Formula; Symmetry; Case; Theory; Remark; Vacuum work function [eV]
MnFe7; I4/mmm; (100) surface, 3.9 Å film; HISS; doubtful; 4.39